Simulation summary

PBE0 gives N on O's site next to a vacancy of Al in theta-Al2O3 (C2/m) (remark: N_O–v_Al(-3) may not be converged; N_O–v_Al can rearrange into a lower defect) a (2−/3−) thermodynamic transition level above the valence band edge of 3.87 eV. hybrid DFT (HSE06) gives In on the Nb site in barium indium niobate (#225) (remark: further charges may be stable) a (0/2−) thermodynamic transition level above the valence band edge of 0.83 eV and a (0/2−) thermodynamic transition level below the conduction band edge of 4.29 eV. r²SCAN with HSE06 band edges predicts that an O monovacancy in Y3ScO6 (#206) has a (2+/+) thermodynamic transition level above the valence band edge of 3.05 eV, a (2+/+) thermodynamic transition level below the conduction band edge of 2.31 eV, a (+/0) thermodynamic transition level above the valence band edge of 4.16 eV, a (+/0) thermodynamic transition level below the conduction band edge of 1.21 eV, a (0/−) thermodynamic transition level above the valence band edge of 4.98 eV and a (0/−) thermodynamic transition level below the conduction band edge of 0.39 eV. hybrid DFT (HSE06) gives a F-for-Se substitution in InSiSe3 (#12) (site multiplicity 4, Wyckoff letter i, coordinates 0.31, 0, 0.39) a (+/0) thermodynamic transition level above the valence band edge of 1.23 eV and a (+/0) thermodynamic transition level below the conduction band edge of 0.02 eV. r²SCAN with HSE06 band edges predicts that interstitial N in In2AlN3 (Cmc21) has a (2+/+) thermodynamic transition level above the valence band edge of 0.58 eV, a (2+/+) thermodynamic transition level below the conduction band edge of 1.48 eV and a (+/0) thermodynamic transition level above the valence band edge of 1.94 eV. r²SCAN with HSE06 band edges predicts that a N-for-O substitution in zircon-type lutetium orthovanadate has a (+/0) thermodynamic transition level above the valence band edge of 1.38 eV, a (+/0) thermodynamic transition level below the conduction band edge of 3.10 eV, a (0/−) thermodynamic transition level above the valence band edge of 2.26 eV and a (0/−) thermodynamic transition level below the conduction band edge of 2.22 eV. r²SCAN with HSE06 band edges gives a Pd interstitial defect in monoclinic hafnium oxide (#14) a (3+/2+) thermodynamic transition level above the valence band edge of 0.36 eV, a (3+/2+) thermodynamic transition level below the conduction band edge of 5.33 eV, a (2+/+) thermodynamic transition level above the valence band edge of 2.93 eV, a (2+/+) thermodynamic transition level below the conduction band edge of 2.75 eV, a (+/0) thermodynamic transition level above the valence band edge of 3.04 eV and a (+/0) thermodynamic transition level below the conduction band edge of 2.65 eV. hybrid DFT (HSE06) gives Sn on the Be site in BeSnAsP (#24) (remark: further charges may be stable) a (2+/0) thermodynamic transition level above the valence band edge of 1.22 eV and a (2+/0) thermodynamic transition level below the conduction band edge of 0.16 eV. r²SCAN+rVV10 with HSE06 band edges predicts that La on Sr's site in SrMg2As2 (P-3m1) (remark: further charges may be stable) has a (+/0) thermodynamic transition level above the valence band edge of 1.92 eV and a (+/0) thermodynamic transition level below the conduction band edge of 0.03 eV. r²SCAN with HSE06 band edges predicts that a H interstitial defect in chalcopyrite cadmium silicon phosphide has a (+/−) thermodynamic transition level above the valence band edge of 1.46 eV and a (+/−) thermodynamic transition level below the conduction band edge of 0.55 eV. hybrid DFT (HSE06) gives a Cl-for-O substitution in corundum-type Mg4Ta2O9 (12g (0.03, 0.35, 0.92)) a (+/0) thermodynamic transition level above the valence band edge of 5.00 eV, a (+/0) thermodynamic transition level below the conduction band edge of 1.05 eV, a (0/−) thermodynamic transition level above the valence band edge of 5.31 eV and a (0/−) thermodynamic transition level below the conduction band edge of 0.73 eV. r²SCAN with HSE06 band edges gives a S-for-F substitution in Mg5(BO3)3F (#62) (remark: further charges may be stable) a (3+/2+) thermodynamic transition level above the valence band edge of 1.15 eV, a (3+/2+) thermodynamic transition level below the conduction band edge of 6.11 eV, a (2+/+) thermodynamic transition level above the valence band edge of 1.65 eV, a (2+/+) thermodynamic transition level below the conduction band edge of 5.62 eV, a (+/0) thermodynamic transition level above the valence band edge of 2.29 eV and a (+/0) thermodynamic transition level below the conduction band edge of 4.98 eV. DFT (r2SCAN) gives a Ga monovacancy in zinc-blende gallium antimonide a (2−/3−) thermodynamic transition level above the valence band edge of 0.32 eV. r²SCAN with HSE06 band edges predicts that a Ti-for-Si substitution in 2H-silicon carbide has a (0/−) thermodynamic transition level above the valence band edge of 3.09 eV and a (0/−) thermodynamic transition level below the conduction band edge of 0.08 eV. Measurements on SiC (4H, P63mc) find a defect level below the conduction band of 0.12 eV (for Ti, acceptor, hexagonal site) and a defect level below the conduction band of 0.17 eV (for Ti, acceptor, deeper of two Ti levels). hybrid DFT (HSE06) gives an O monovacancy in calcium diselenite (#61) (multiplicity 8, Wyckoff letter c, fractional position 0.24, 0.13, 0.77) a (2+/+) thermodynamic transition level above the valence band edge of 1.44 eV, a (2+/+) thermodynamic transition level below the conduction band edge of 3.46 eV, a (+/0) thermodynamic transition level above the valence band edge of 1.54 eV and a (+/0) thermodynamic transition level below the conduction band edge of 3.36 eV. r²SCAN with HSE06 band edges gives interstitial H in CaY2O4 (Cmcm) a (+/−) thermodynamic transition level above the valence band edge of 3.86 eV and a (+/−) thermodynamic transition level below the conduction band edge of 0.86 eV.